Task: estimate the ab initio molecular dynamics (r²SCAN, at a learned potential's melting point) result for BaYTl2 [P4/mmm, tetragonal].
Answer: latent heat of melting from ab initio MD 69.2 kJ/mol, volume change on melting 11.2 %, V_solid at the calculated melting point T_m (ab initio MD) 34.48 Å3/atom, AIMD liquid density at the calculated melting point 6.87 g cm⁻³, AIMD mean atomic diffusivity in the liquid at the calculated T_m 1.0 10⁻⁵ cm²/s and liquid-phase Fermi-level DOS from first-principles molecular dynamics at the computed melting point 0.80 per eV and atom

Q: What does a learned potential, harmonic, at constant volume, without any electrons' part, on a structure that the potential relaxed and DFT didn't give for V5O12 [P2_1/c, monoclinic]?
A: The harmonic heat capacity at 298 K by a learned potential is 308 J/(mol K).